crystal & space group & theory & remark & result \\
\hline
HgZn$_{31}$O$_{16}$Se$_{16}$ & #5 & r2SCANh & - & total magnetic moment 0.00 μB/formula unit \\
Li$_{2}$MnO$_{2}$ & #164 & GGA-PBE & - & magnetic moment 0.00 μB/formula unit \\
DyRhSi & #62 & r2SCAN meta-GGA & 4f moments left out & net moment 0.00 μB per formula unit \\
FeCo4Cu3 & Pmmm & GGA-PBEsol & another spin order may be lower & magnetic moment 9.10 μB/formula unit \\
CoNiCuIn & F-43m & GGA-PBEsol & another spin order may be lower & total spin moment per formula unit 1.38 μB \\
BiTiRuO6 & P312 & r2SCAN meta-GGA & - & magnetic moment 0.00 μB/formula unit \\
orthorhombic perovskite calcium ruthenium trioxide & - & GGA-PBEsol & - & net magnetic moment per formula unit 1.17 μB \\
CaAlSiH & #156 & GGA-PBE & - & magnetic moment 0.00 μB/formula unit \\
Na$_{2}$UO$_{3}$ & #12 & r2SCAN meta-GGA & - & total spin moment 2.00 μB/formula unit \\
LaYI$_{4}$Br$_{2}$ & #5 & HSE06 hybrid DFT & - & total spin moment 0.00 μB/formula unit \\
WCrO$_{4}$ & #71 & optB88-vdW & - & magnetic moment per formula unit 0.00 μB \\
InMnNb2O8 & C2/c & r2SCAN meta-GGA & another spin order may be lower & net magnetic moment 4.00 μB/formula unit \\
YSnGe & #63 & r2SCAN meta-GGA & - & magnetic moment per formula unit 0.00 μB \\
Ba3CuTc2O9 & C2/m & r2SCAN meta-GGA & - & magnetic moment 0.00 μB per formula unit \\
InSnTe$_{3}$ & #148 & r2SCAN+rVV10 & - & magnetic moment 0.00 μB/formula unit \\
KAl2GeAs & Pnma & r2SCAN+rVV10 & - & magnetic moment 0.00 μB/formula unit \\
KV$_{2}$TeO$_{8}$ & #12 & r2SCAN meta-GGA & - & net moment 0.00 μB per formula unit \\
MnOF & P21/c & r2SCAN+rVV10 & - & total magnetic moment 0.00 μB/formula unit \\
CrPO5 & P4/n & r2SCAN meta-GGA & - & net moment 1.00 μB/formula unit \\
Na$_{2}$Ta$_{3}$Se$_{9}$ & #38 & r2SCAN meta-GGA & - & net magnetic moment 0.00 μB per formula unit \\
Na$_{3}$Fe$_{2}$RhAs$_{3}$ & #59 & r2SCAN meta-GGA & - & net moment per formula unit 0.00 μB \\
CsZnCrCl$_{6}$ & #149 & r2SCAN+U+rVV10 & - & total spin moment 0.00 μB per formula unit \\
Li$_{11}$MgSi$_{4}$ & #215 & r2SCAN meta-GGA & - & magnetic moment 0.00 μB/formula unit \\
RbAsSe$_{2}$ & #2 & r2SCAN+rVV10 & - & magnetic moment 0.00 μB/formula unit \\